Simulation summary

L12 Ag3Au (space group Pm-3m) was studied in r2SCAN, where its density of states at the Fermi level equals 0.25 per eV per atom.
Within r2SCAN, Mg3RhPd2In3 (space group P-62m, hexagonal) is found to have a density of states at the Fermi level of 0.37 per eV per atom.
Within r2SCAN, TiTaPdPt (space group P4mm) is found to have a density of states at the Fermi level of 0.51 per eV per atom.
Within r2SCAN, Sr2Zn4GaSn3 (space group P-4m2, tetragonal) is found to have a density of states at the Fermi level of 0.24 per eV per atom.
Within r2SCAN, Fe2RhPd3 (space group Cmmm, orthorhombic) is found to have a density of states at the Fermi level of 0.51 per eV per atom.
Within r2SCAN, Sc8AsTe4Se3 (space group R-3m, rhombohedral) is found to have a density of states at the Fermi level of 0.48 per eV per atom.
Zr2FeCo (space group Fm-3m, cubic) was studied in r2SCAN, where its density of states at the Fermi level equals 0.49 per eV per atom.
Pt2AgIn4 (space group R-3m, rhombohedral) was studied in r2SCAN, where its density of states at the Fermi level equals 0.38 per eV per atom.
VNiIr6 (space group Fmmm, orthorhombic) was studied in r2SCAN, where its density of states at the Fermi level equals 0.89 per eV per atom.
Within r2SCAN, YSc2Zn2 (space group Cmcm, orthorhombic) is found to have a density of states at the Fermi level of 0.96 per eV per atom.
Within r2SCAN, Nb4ZnC2As (space group P-6m2, hexagonal) is found to have a density of states at the Fermi level of 0.33 per eV per atom.
Within r2SCAN+rVV10, RhTe5 (space group Cmmm, orthorhombic) is found to have a density of states at the Fermi level of 0.37 per eV per atom.